DFT results

With r2SCAN+U, we obtain for Bi<sub>17</sub>W<sub>3</sub>O<sub>33</sub> (P1, #1) a mass per unit volume of 9.01 g/cm^3 and a signed distance to the hull of all other phases (positive above) of 53 meV atom⁻¹.

Calculations on Rb<sub>2</sub>GdScO<sub>4</sub> (Pnnm, #58) with r2SCAN+rVV10 yield a mass per unit volume of 5.70 g/cm^3, a signed distance to the hull of all other phases (positive above) of 27 meV atom⁻¹ and a cohesive energy of 5.64 eV per atom.

Calculations on amorphous Hf52Ti48 oxide with r2SCAN+rVV10 (remark: a learned potential made the glass) yield a dens. of 7.00 g/cm^3.

With r2SCAN+rVV10, we obtain for non-crystalline Se<sub>0.69</sub>Ag<sub>0.25</sub>Si<sub>0.06</sub> (remark: a learned potential made the glass) a mass density ρ<sub>m</sub> of 5.551 g/cm^3, an elastic modulus (E) of 26.805 GPa, an average coordination number of 3.533, an avg. bond length of 2.582 Å and an energy of formation ΔE<sub>f</sub> of -0.053 eV per atom.